First-principles data

La3Nb8O24 (space group C2/m) was studied in DFT-r2SCAN, where its energy of formation equals -3.15 eV per atom.
CuPdTeO6 (space group C2/c, No. 15) was studied in r²SCAN+U, where its energy of formation equals -0.85 eV per atom.
Zr3PtPdNiSi3 (space group P-62m) was studied in DFT-PBEsol, where its energy of formation equals -0.88 eV per atom.
IrRhAgGa (space group F-43m) was studied in optB86b-vdW, where its energy of formation equals -0.01 eV per atom.
Within r²SCAN+U, CaLaNiFeO6 (space group Pc, No. 7) is found to have an energy of formation of -2.36 eV per atom.
La2LuSn2 (space group Immm, No. 71) was studied in OFR2 (remark: doubtful: it includes the strain energy of another functional's geometry), where its energy of formation equals -0.74 eV per atom.
Ti2Ni7 (space group Fmmm) was studied in PET-OMat-S (machine-learned potential), where its energy of formation equals -0.33 eV per atom.
Within DFT-r2SCAN, CsCr3S5 (space group C2/m, No. 12) is found to have an energy of formation of -1.18 eV per atom.